Calculated properties

At the r²SCAN level, orthorhombic In3Au3Sr (space group Pmmn, no. 59) shows a vibrational free energy at 50 K of 15 meV/atom, a vibrational free energy at 100 K of 6 meV/atom, a vibrational free energy at 200 K of -28 meV/atom, a vibrational free energy at 298 K of -73 meV/atom, a vibrational free energy at 600 K of -257 meV/atom and a vibrational free energy at 1000 K of -560 meV/atom.

At the r2SCAN with HSE06 band edges level, the point defect F_O in tetragonal Hf2ON2 (space group I4/mmm, no. 139) (defect formation energy minimized over growth conditions) shows an E_f(q = +1, EF = E_VBM) of -1.39 eV, an E_f(q = 0, EF = E_VBM) of 1.60 eV and an E_f(q = -1, EF = E_VBM) of 5.12 eV.

According to r²SCAN, rhombohedral Bi3Au8La (space group R3m, no. 160) has a formation energy per atom of -0.24 eV atom⁻¹.

According to HISS, BaPdIn (space group C2/m) has a density of states within about 0.2 eV of the Fermi energy of 0.534 states/eV per atom.

According to r2SCAN shifted to the HSE06 gap, monoclinic MgTl2F8 (space group C2/m, no. 12) has a direct absorption onset at α = 1 μm⁻¹ of 4.37 eV, a calculated absorption edge offset above Eg of 0.07 eV, a direct absorption onset at α = 10 μm⁻¹ of 5.39 eV, an α_direct at λ = 589 nm of 0.00 per μm and a theoretical maximum power conversion efficiency of a 0.5 μm thick solar cell from direct absorption of 0.0 %.

At the r2SCAN+D3(BJ) level, Ag4TeSe (space group P4mm) (remark: without LO-TO splitting) shows an ω_max(Γ) of 224 cm⁻¹.

At the r²SCAN level, Sn2PbSi5 (space group Cmm2) shows a formation energy per atom of 0.23 eV atom⁻¹.

According to r²SCAN, monoclinic lanthanum scandium borate (space group C2/c, no. 15) has an optical permittivity ε_opt of 3.50, an ionic contribution to the dielectric constant of 11.1, a refr. index of 1.87, a birefringence δ of 0.088, a normal-incidence reflectivity from ε∞ of 0.092 and an αe of 24.2 Å³ per formula unit. When LaSc3(BO3)4 (phase not stated) is measured, the refractive index is 1.828 (single crystal, at 1000 nm, along z).

According to r²SCAN, orthorhombic Al3Ca7N2 (space group Cmmm, no. 65) has a formation energy per atom of -0.59 eV atom⁻¹.

According to r²SCAN, monoclinic VNbLaSrO6 (space group P21, no. 4) has a volume per atom of 12.6 A^3/atom.

At the HSEsol level, alpha-CV2(110) surface (7.1 Å slab) shows a density of states within about 0.2 eV of the Fermi energy of 0.317 states/eV per atom.

At the r²SCAN level, triclinic ordered GeSe0.25S0.75 (space group P-1, no. 2) shows a temperature coefficient of the valence band edge at 300 K (fixed lattice) of 0.06 meV/K, a VBM ZPR (fixed lattice) of 32 meV and a fixed-lattice ΔE_VBM(300 K) of 39 meV.

According to r²SCAN, AgMnIrO6 (space group P-31c) has a formation energy per atom of -0.99 eV atom⁻¹.

According to HSE06, NbNi6Ga (space group P-6m2) has a density of states within about 0.2 eV of the Fermi energy of 0.288 states/eV per atom.

At the r2SCAN+rVV10 level, orthorhombic AmAgCsTe3 (space group Cmcm, no. 63) shows a net spin moment of 0.00 Bohr magnetons per atom.

At the r²SCAN level, monoclinic Sn3AgCa3 (space group C2/m, no. 12) shows an avg. Bader charge (Ca) of 1.38 e, an avg. Bader charge (Ag) of -0.71 e and an avg. Bader charge (Sn) of -1.14 e.